{"compound": "Ga2NbHf3", "space_group": "Cmmm", "method": "DFT-r2SCAN", "cell volume (12 atoms) [Å³]": 224.8}
{"compound": "TaRbI6", "space_group": "C2/m", "method": "rev-vdW-DF2", "cell volume [Å³]": 667.8, "number of formula units Z": 2, "volume per atom [Å³]": 41.74}
{"compound": "LaIn2Al2", "space_group": "I4/mmm", "method": "vdW-DF3-opt2", "cell volume (Z = 2) [Å³]": 242.2}
{"compound": "Cs4Mg2SnSi", "space_group": "Amm2", "method": "DFT-r2SCAN", "cell volume (16 atoms) [Å³]": 723.9}